Calculations on Cu2Ta3NbO11 [Cc] (temperature: 300) with r2SCAN+U yield a phonon thermal conductivity in the c direction at 300 K from the BTE with r2SCAN+U force constants of 1.49 W m⁻¹ K⁻¹.
With r2SCAN+U, we obtain for M'-type lutetium tantalate (temperature: 300) a phonon thermal conductivity in the c direction at 300 K from the BTE with r2SCAN+U force constants of 5.80 W m⁻¹ K⁻¹.